compound; symmetry; system; theory; remark; result
C12H8AgN5O3; No. 5; at 4 GPa; HISS; -; calculated smallest direct gap 3.443 eV
YRuH5; No. 71; -; r²SCAN shifted to the HSE06 gap; -; "refractive index na at 589 nm 2.69; index of refraction along b at a wavelength of 589 nm 2.95; refractive index nc at 589 nm 2.73"
Ba5TeSe4; Immm; -; r²SCAN+rVV10 shifted to the HSE06 gap; -; "refractive index na at 589 nm 2.38; index of refraction along b at a wavelength of 589 nm 2.37; refractive index nc at 589 nm 2.38"
GdVO2(SeO3)2; No. 11; -; r²SCAN shifted to the HSE06 gap; -; "index of refraction at 589 nm for light polarized 36° from the c-axis 2.12; 589 nm refractive index along an indicatrix axis inclined at 37° to a 2.13; index of refraction along b at a wavelength of 589 nm 2.53"
Ca4AuAgN2; No. 38; -; HSE06; doubtful: the gap is so narrow that the bands may be crossed or inverted; calculated smallest direct gap 0.227 eV
Sn2GeSi5; No. 156; +1.6% biaxial strain in the (0001) plane, other dimensions held; HSE06; -; lowest q = 0 optical phonon frequency ν_opt (minus sign if imaginary) 51.45 1/cm
Na3Cr(BO3)(PO4); No. 11; -; r²SCAN+U; -; energy separation to the next valence band of the same spin 0.01 eV
C8H4O4Sn; No. 5; (001) slab, terminated by H over H and C, from the bulk band edges; r²SCAN+rVV10; -; VBM depth below vacuum 5.20 eV
LiTi2O4 spinel; -; -; r2SCAN; -; "lowest plasma energy Ep over electric-field directions 2.20 eV; second-largest principal plasma energy ħω_p as a fraction of the largest 1; solar absorptance of a flat surface 76 %; visible light transmission (VLT) at 10 nm film thickness 98 %; localised surface plasmon Q factor (−ε1/ε2) for 633 nm light 0.00; R(633 nm) 3 %"
IrNiSi; No. 216; (110) slab, 11.5 Å film; PBEsol; -; E_vac − EF 5.07 eV
Co4Ni3Pd; C2/m; -; r2SCAN; -; incompressibility 211 GPa
Er3GaS6; Cmc21; -; r2SCAN; signs depend on the cell's orientation; "linear EO (Pockels) coefficient r33 2.54 pm/V; linear EO (Pockels) coefficient r23 -1.69 pm/V; linear EO (Pockels) coefficient r42 -1.33 pm/V; linear EO (Pockels) coefficient r13 -0.89 pm/V; linear EO (Pockels) coefficient r51 -0.83 pm/V"
K3Na3CdCl8; No. 166; -; r²SCAN+rVV10; -; "avg. Bader vol. (K) 20.8 Å³; avg. Bader vol. (Na) 9.3 Å³; avg. Bader vol. (Cd) 16.0 Å³; avg. Bader vol. (Cl) 34.8 Å³"
NaAlSe2; I-42d; -; evGW@r²SCAN; -; calculated smallest direct gap 4.864 eV
Pt7Al2Sn; No. 139; -; r2SCAN; -; "Sn 5p orbital occupancy per atom 2.5; occupied Sn 5p band center relative to the Fermi level -5.01 eV"
BiMgVO5; No. 14; -; r2SCAN; -; volume 13.9 Å3/atom